Computed values

Sr<sub>2</sub>ZnSn<sub>2</sub> (C2/m, monoclinic) | r²SCAN | intensity reflection coefficient at 450 nm: 57 % | intensity reflection coefficient at 550 nm: 53 % | intensity reflection coefficient at 633 nm: 50 % | intensity reflection coefficient at 650 nm: 50 %
Ni<sub>9</sub>ZnSn<sub>2</sub> (P4/mmm, tetragonal) | r²SCAN | total spin moment M<sub>spin</sub> with spin–orbit coupling (SOC): 2.20 μB per formula unit
Rb<sub>2</sub>Sb<sub>4</sub>S<sub>7</sub> (P-1, triclinic) | r2SCAN+rVV10 shifted to the HSE06 gap | long-wavelength refractive index: 2.53 | high-frequency dielectric constant ε<sub>∞</sub>: 6.41 | real part of the complex refractive index at 589 nm: 2.79 | static electronic birefringence: 0.360 | birefringence Δn at 589 nm: 0.504 | Abbe number V<sub>d</sub>: 6.7
KAs (P2<sub>1</sub>2<sub>1</sub>2<sub>1</sub>, orthorhombic) | r2SCAN and r2SCAN+rVV10 (remark: signs depend on the cell's orientation) | electro-optic tensor element r<sub>41</sub>: 2.62 pm/V | electro-optic tensor element r<sub>52</sub>: 1.60 pm/V | electro-optic tensor element r<sub>63</sub>: 1.25 pm/V
LiBTe2 (I-42d) | r2SCAN+rVV10 | formation enthalpy: -0.3 eV per atom
Ba4Pd3 (R-3m) | r²SCAN | Ba 5p electron count per atom (filled states): 6.0 | occupied Ba 5p band centre relative to E<sub>F</sub>: -14.08 eV | Pd 4d electron count per atom (filled states): 9.7 | occupied Pd 4d band centre relative to E<sub>F</sub>: -2.55 eV
Ta<sub>2</sub>IrSi<sub>2</sub> (C2/m, monoclinic) | r²SCAN | interband part of Im ε(ω) at a photon energy of 3 eV: 18 | interband part of Im ε(ω) at a photon energy of 5 eV: 11
Ag<sub>2</sub>CdSiTe<sub>4</sub> (I-42m, tetragonal), P<sub>Si</sub> center | r2SCAN+rVV10 with HSE06 band edges | number of unpaired spins in charge state +1: 0.00 | number of unpaired spins in charge state 0: 1 | number of unpaired spins in charge state -1: 0.00
La<sub>2</sub>CdCuSi<sub>2</sub> (P-6m2, hexagonal) | PBEsol | c-axis resistivity scaling figure of merit (ρ<sub>0λ</sub>): 20.88 10⁻¹⁶ Ω m² | Voigt-Reuss-Hill Poisson ratio ν<sub>VRH</sub>: 0.289 | polycrystalline longitudinal elastic wave velocity v<sub>l</sub>: 4.548 km s⁻¹ | polycrystalline shear wave velocity: 2.477 km s⁻¹ | Debye temperature from elastic constants: 291.7 K
Cs<sub>2</sub>WS<sub>4</sub> (cesium tetrathiotungstate) (Pnma, orthorhombic), (101) surface plane, 2 S termination above Cs, from the bulk band edges | r2SCAN+rVV10 | surface ionization potential: 5.7 eV
NH<sub>4</sub>GaBP<sub>2</sub>O<sub>8</sub>(OH) (P2<sub>1</sub>/c, monoclinic) | r²SCAN | stiffness coefficient c<sub>46</sub>: 19.7 GPa
Mn<sub>3</sub>Nb<sub>8</sub>O<sub>16</sub> (P-1, triclinic) | r²SCAN | average volume per atom: 13 Å³/atom